DFT results

1. hexagonal Be3 N3 Ta1 (space group P-6m2, #187): r²SCAN shear modulus 195 GPa, Young's modulus 466 GPa
2. MgSn (space group P4/mmm): r²SCAN shear modulus 11 GPa, Young's modulus 31 GPa